Formula	Symmetry	Theory	Result
YAl₃O₆	C2/m, no. 12	DFT (r2SCAN)	conventional cell volume 227.0 Å³; number of atoms in the cell 20
C12H18Cd2Cl4N6Te2	P-1	PET-OMAD-S+D3(BJ) (machine-learned potential)	conventional cell volume (Z = 1) 530.4 Å³